Calculated properties

According to r²SCAN, Sc3NbSn2C2 (P3m1) has a unscreened plasma energy of free electrons of 3.65 eV, a least unscreened plasma energy over polarisations of 1.66 eV, a lowest plasmon of 14.81 eV, a sunlight absorbed by an opaque piece of 47 %, a daylight through a 10 nm film of 27 % and a width of hyperbolic range of 0.00 eV.
According to r²SCAN, orthorhombic TiTa3Co2 (Fmm2) has a unscreened plasma energy of free electrons of 2.83 eV, a least unscreened plasma energy over polarisations of 2.76 eV, a lowest plasmon of 19.87 eV, a plasmonic quality −ε1/ε2 at 633 nm of 0.07, a sunlight absorbed by an opaque piece of 37 % and a daylight through a 10 nm film of 17 %.
According to r²SCAN, Nb6NiGa2 (P-62m) has a unscreened plasma energy of free electrons of 2.86 eV, a least unscreened plasma energy over polarisations of 1.96 eV, a lowest plasmon of 19.40 eV, a sunlight absorbed by an opaque piece of 40 %, a daylight through a 10 nm film of 17 % and a width of hyperbolic range of 0.00 eV.
According to r²SCAN, triclinic Ni2RhSe4 (P-1) has a unscreened plasma energy of free electrons of 2.80 eV, a least unscreened plasma energy over polarisations of 2.38 eV, a lowest plasmon of 20.91 eV, a sunlight absorbed by an opaque piece of 47 %, a daylight through a 10 nm film of 25 % and a width of hyperbolic range of 0.00 eV.
According to r²SCAN, tetragonal Ba2IrZn3Sn4 (P-4m2) has a unscreened plasma energy of free electrons of 4.46 eV, a least unscreened plasma energy over polarisations of 2.37 eV, a lowest plasmon of 11.40 eV, a plasmonic quality −ε1/ε2 at 633 nm of 0.27, a sunlight absorbed by an opaque piece of 39 % and a daylight through a 10 nm film of 30 %.
According to r²SCAN, orthorhombic TbRuB2 (Pnma) has a unscreened plasma energy of free electrons of 2.36 eV, a least unscreened plasma energy over polarisations of 2.20 eV, a lowest plasmon of 19.12 eV, a sunlight absorbed by an opaque piece of 50 %, a daylight through a 10 nm film of 24 % and a width of hyperbolic range of 0.00 eV.
At the r²SCAN level, monoclinic Ho3Cu4Sn4 (C2/m) shows a unscreened plasma energy of free electrons of 3.16 eV, a least unscreened plasma energy over polarisations of 2.51 eV, a lowest plasmon of 14.29 eV, a sunlight absorbed by an opaque piece of 49 %, a daylight through a 10 nm film of 23 % and a width of hyperbolic range of 0.00 eV.
According to r²SCAN, Hf3Cu2In3 (P-62m) has a unscreened plasma energy of free electrons of 2.63 eV, a least unscreened plasma energy over polarisations of 2.40 eV, a lowest plasmon of 13.93 eV, a sunlight absorbed by an opaque piece of 44 %, a daylight through a 10 nm film of 22 % and a width of hyperbolic range of 0.00 eV.
At the r²SCAN level, tetragonal Co2FeAl (P4/mmm) shows a unscreened plasma energy of free electrons of 5.31 eV, a least unscreened plasma energy over polarisations of 5.23 eV, a lowest plasmon of 17.56 eV, a sunlight absorbed by an opaque piece of 43 %, a daylight through a 10 nm film of 16 % and a width of hyperbolic range of 0.00 eV.
At the r2SCAN+rVV10 level, monoclinic Mg2Sn2Bi (P21/m) shows a unscreened plasma energy of free electrons of 7.18 eV, a least unscreened plasma energy over polarisations of 5.52 eV, a lowest plasmon of 13.06 eV, a plasmonic quality −ε1/ε2 at 633 nm of 2.6, a sunlight absorbed by an opaque piece of 17 % and a daylight through a 10 nm film of 35 %.
According to r²SCAN, Hf3Cu4Zn2 (C2/m) has a unscreened plasma energy of free electrons of 4.77 eV, a least unscreened plasma energy over polarisations of 3.88 eV, a lowest plasmon of 15.41 eV, a plasmonic quality −ε1/ε2 at 633 nm of 0.29, a sunlight absorbed by an opaque piece of 39 % and a daylight through a 10 nm film of 22 %.
At the r²SCAN level, 312 MAX phase Ti3SnC2 shows a unscreened plasma energy of free electrons of 4.00 eV, a least unscreened plasma energy over polarisations of 3.46 eV, a lowest plasmon of 16.21 eV, a sunlight absorbed by an opaque piece of 47 %, a daylight through a 10 nm film of 25 % and a width of hyperbolic range of 0.00 eV.
At the r²SCAN level, orthorhombic SrMgZn2 (Pnma) shows a unscreened plasma energy of free electrons of 4.05 eV, a least unscreened plasma energy over polarisations of 3.31 eV, a lowest plasmon of 10.42 eV, a plasmonic quality −ε1/ε2 at 633 nm of 1.4, a sunlight absorbed by an opaque piece of 26 % and a daylight through a 10 nm film of 40 %.
According to r²SCAN, triclinic Ti5Mo (P-1) has a unscreened plasma energy of free electrons of 3.16 eV, a least unscreened plasma energy over polarisations of 2.50 eV, a lowest plasmon of 10.25 eV, a plasmonic quality −ε1/ε2 at 633 nm of 0.05, a sunlight absorbed by an opaque piece of 39 % and a daylight through a 10 nm film of 20 %.
According to r²SCAN, hexagonal BaNi3Zn2 (P6/mmm) has a unscreened plasma energy of free electrons of 4.44 eV, a least unscreened plasma energy over polarisations of 3.10 eV, a lowest plasmon of 10.25 eV, a plasmonic quality −ε1/ε2 at 633 nm of 0.37, a sunlight absorbed by an opaque piece of 41 % and a daylight through a 10 nm film of 34 %.
According to r²SCAN, orthorhombic Y4NiSn8 (Pmm2) has a unscreened plasma energy of free electrons of 3.78 eV, a least unscreened plasma energy over polarisations of 2.07 eV, a lowest plasmon of 13.98 eV, a plasmonic quality −ε1/ε2 at 633 nm of 0.06, a sunlight absorbed by an opaque piece of 41 % and a daylight through a 10 nm film of 24 %.
According to r²SCAN, monoclinic La2PdGe2 (C2/m) has a unscreened plasma energy of free electrons of 1.66 eV, a least unscreened plasma energy over polarisations of 1.10 eV, a lowest plasmon of 13.36 eV, a sunlight absorbed by an opaque piece of 53 %, a daylight through a 10 nm film of 29 % and a width of hyperbolic range of 0.00 eV.
According to r²SCAN, hexagonal MnPtGe (P-6m2) has a unscreened plasma energy of free electrons of 5.55 eV, a lowest plasmon of 14.36 eV, a sunlight absorbed by an opaque piece of 42 %, a daylight through a 10 nm film of 23 %, a width of hyperbolic range of 0.00 eV and a mean interband ε2 from 800 to 2500 nm of 26.
At the r²SCAN level, orthorhombic TiIr4Ga3 (Pmma) shows a unscreened plasma energy of free electrons of 3.12 eV, a least unscreened plasma energy over polarisations of 1.42 eV, a lowest plasmon of 19.81 eV, a sunlight absorbed by an opaque piece of 47 %, a daylight through a 10 nm film of 25 % and a width of hyperbolic range of 0.00 eV.
According to r²SCAN, orthorhombic Hf3Bi (Cmcm) has a unscreened plasma energy of free electrons of 3.23 eV, a least unscreened plasma energy over polarisations of 3.07 eV, a lowest plasmon of 17.08 eV, a sunlight absorbed by an opaque piece of 46 %, a daylight through a 10 nm film of 23 % and a width of hyperbolic range of 0.00 eV.
According to r²SCAN, monoclinic Ca2Ir2P (C2/c) has a unscreened plasma energy of free electrons of 2.41 eV, a least unscreened plasma energy over polarisations of 1.34 eV, a lowest plasmon of 14.30 eV, a sunlight absorbed by an opaque piece of 54 %, a daylight through a 10 nm film of 38 % and a width of hyperbolic range of 0.00 eV.
According to r²SCAN, cubic LaMgCuAu (F-43m) has a unscreened plasma energy of free electrons of 5.06 eV, a lowest plasmon of 11.84 eV, a plasmonic quality −ε1/ε2 at 633 nm of 0.61, a sunlight absorbed by an opaque piece of 37 %, a daylight through a 10 nm film of 37 % and a mean interband ε2 from 800 to 2500 nm of 28.
At the r²SCAN level, cubic Ba2YTiO6 (Fm-3m) shows a unscreened plasma energy of free electrons of 1.86 eV, a lowest plasmon of 1.03 eV, a width of clear window above plasmon of 3.06 eV, a sunlight absorbed by an opaque piece of 83 %, a daylight through a 10 nm film of 94 % and a mean interband ε2 from 800 to 2500 nm of 0.65.
According to r2SCAN+rVV10, La3MgO (Pm-3m) has a unscreened plasma energy of free electrons of 4.47 eV, a lowest plasmon of 5.61 eV, a plasmonic quality −ε1/ε2 at 633 nm of 0.60, a sunlight absorbed by an opaque piece of 37 %, a daylight through a 10 nm film of 28 % and a mean interband ε2 from 800 to 2500 nm of 25.
According to r²SCAN, orthorhombic Cu7Zn2Ga2 (Imm2) has a unscreened plasma energy of free electrons of 7.00 eV, a least unscreened plasma energy over polarisations of 5.96 eV, a lowest plasmon of 14.25 eV, a plasmonic quality −ε1/ε2 at 633 nm of 1.9, a sunlight absorbed by an opaque piece of 24 % and a daylight through a 10 nm film of 38 %.
At the r²SCAN level, orthorhombic MoNiPt2 (Pmmn) shows a unscreened plasma energy of free electrons of 3.75 eV, a least unscreened plasma energy over polarisations of 2.36 eV, a sunlight absorbed by an opaque piece of 35 %, a daylight through a 10 nm film of 8 %, a width of hyperbolic range of 0.00 eV and a mean interband ε2 from 800 to 2500 nm of 49.
According to r²SCAN, tetragonal ZrZn7 (P4/mmm) has a unscreened plasma energy of free electrons of 5.64 eV, a least unscreened plasma energy over polarisations of 4.74 eV, a lowest plasmon of 13.93 eV, a plasmonic quality −ε1/ε2 at 633 nm of 0.07, a sunlight absorbed by an opaque piece of 37 % and a daylight through a 10 nm film of 13 %.
At the r²SCAN level, rhombohedral Al3C (R-3m) shows a unscreened plasma energy of free electrons of 6.94 eV, a least unscreened plasma energy over polarisations of 5.42 eV, a lowest plasmon of 6.91 eV, a plasmonic quality −ε1/ε2 at 633 nm of 0.31 and a sunlight absorbed by an opaque piece of 34 %.
According to r²SCAN, rhombohedral CaAgAl2 (R-3m) has a unscreened plasma energy of free electrons of 4.48 eV, a least unscreened plasma energy over polarisations of 3.83 eV, a lowest plasmon of 12.47 eV, a plasmonic quality −ε1/ε2 at 633 nm of 0.43, a sunlight absorbed by an opaque piece of 35 % and a daylight through a 10 nm film of 26 %.
According to r²SCAN, BaLaMg4Pt2 (Amm2) has a unscreened plasma energy of free electrons of 3.14 eV, a least unscreened plasma energy over polarisations of 2.35 eV, a lowest plasmon of 9.91 eV, a plasmonic quality −ε1/ε2 at 633 nm of 0.24, a sunlight absorbed by an opaque piece of 41 % and a daylight through a 10 nm film of 30 %.
According to r²SCAN, hexagonal La3Rh2PdSn3 (P-62m) has a unscreened plasma energy of free electrons of 2.93 eV, a least unscreened plasma energy over polarisations of 2.40 eV, a lowest plasmon of 13.30 eV, a sunlight absorbed by an opaque piece of 47 %, a daylight through a 10 nm film of 23 % and a width of hyperbolic range of 0.00 eV.
At the r²SCAN level, monoclinic V2Ru3Ir3 (Pm) shows a unscreened plasma energy of free electrons of 4.18 eV, a least unscreened plasma energy over polarisations of 3.81 eV, a lowest plasmon of 11.08 eV, a sunlight absorbed by an opaque piece of 33 %, a daylight through a 10 nm film of 7 % and a width of hyperbolic range of 0.00 eV.